r2SCAN+U predicts that Mo2O23P4Si4 [P-1] has a shear modulus of 30 GPa and an elastic modulus of 68 GPa.
r2SCAN gives Co substituting for Y (CoY) in glassy YO (atomic ratio Y:O = 40:60) (EF = E_VBM, μ_Co = E(fcc Co), μ_Y = E(hcp Y), energies per atom, average over sites) (remark: the same calculation in HSE06 failed its lab check; a learned potential made the glass) a formation energy E^f[X^q] at q = +1 of 6.23 eV, a formation energy E^f[X^q] at q = 0 of 6.72 eV, a formation energy E^f[X^q] at q = -1 of 8.20 eV and a formation energy E^f[X^q] at q = -2 of 11.32 eV.
r2SCAN+rVV10 with HSE06 band edges gives Ta substituting for Mo (TaMo) in 2H-MoSe2 [P6_3/mmc] (in the growth limit that most favours this defect) a defect formation energy at the valence band maximum (q = 0) of 0.29 eV and a defect formation energy at the valence band maximum (q = -1) of 0.38 eV.
r2SCAN predicts that C in place of Si at the interface of ZrSi2(010) on Si(001) (1.69×10¹⁴ per cm²) (remark: another sort of site lies lower; the contact is strongly strained; a lone dopant may differ; an idealized interface; this method failed its lab check) has an energy change on moving from the main interface site to an interstitial site in the interior of ZrSi2 of 0.41 eV and a ΔE (substituting for Si in bulk ZrSi2, relative to the main interface site) of 1.37 eV.
PBEsol+U predicts that orthorhombic perovskite CaO3V has a strongest IR peak position of 238 cm⁻¹, a band strength A of the most intense IR absorption of 1465 km/mol, a total infrared intensity of 9412 km/mol and a highest polar LO phonon frequency of 718 cm⁻¹.
r2SCAN+rVV10 gives the (111) surface of antifluorite Br6K2Pt (top layer KBr3, then Pt) a directionally averaged tensile surface stress of 0.1 N/m.
r2SCAN+U gives the (11-20) surface of delafossite CuFeO2 [R-3m] (top layer CuFeO2, then CuFeO2, from the bulk band edges) a surface electron affinity χ of 3.88 eV.
r2SCAN gives Ni2GaAl [Fm-3m] a real part ε1 of the complex permittivity for 633 nm light of 0.33 and an imaginary dielectric function ε2(633 nm) of 6.8.
r2SCAN+rVV10 gives Sr2CoN [P4/mmm] a total magnetic moment per atom of 0.00 μ_B/atom.
r2SCAN+rVV10 with HSE06 band edges gives R-3 MgPSe3 (0001) on top of P-6m2 InSe (0001) a valence band offset ΔEv (positive if lower in the substrate) of -0.85 eV and a conduction band offset ΔEc (positive if lower in the substrate) of 1.05 eV.
r2SCAN gives NbO5P [Cc] a shear modulus of 47 GPa and an elastic modulus of 114 GPa.
r2SCAN predicts that GaNi4Sc5 [P4/mmm] has a ħω_p of 5.2 eV, a ⟨v_F²⟩^(1/2) of 0.52 ×10⁶ m/s, a ħω_ln of 13 meV, a coupling-weighted RMS phonon energy of 17 meV, a product λ⟨ω²⟩ of electron-phonon coupling strength and mean-square phonon energy of 100 meV² and a phonon energy ħω where cumulative λ(ω) reaches λ/2 of 12 meV.